{"formula": "tetragonal Ca2ScAlO", "sg": "P4/mmm", "xc": "r2SCAN", "Q_LSP (−ε′/ε″) at 633 nm": 0.10, "absorptance averaged over the solar spectrum in the opaque limit [%]": 51, "visible light transmittance of a 10 nm film [%]": 31, "hyperbolic bandwidth [eV]": 0.00, "average interband dielectric loss factor ε″ over the 800–2500 nm band": 19}
{"formula": "monoclinic Ba2Ag2Sn", "sg": "C2/c", "xc": "r2SCAN", "Q_LSP (−ε′/ε″) at 633 nm": 0.12, "absorptance averaged over the solar spectrum in the opaque limit [%]": 47, "visible light transmittance of a 10 nm film [%]": 32, "hyperbolic bandwidth [eV]": 0.00, "average interband dielectric loss factor ε″ over the 800–2500 nm band": 32}